Computed values

Task: estimate the r2SCAN+rVV10 result for rhombohedral GdSbBr₆ [#146].
Answer: nuclear quadrupole coupling constant (NQCC) of ¹²¹Sb 0.17 mm/s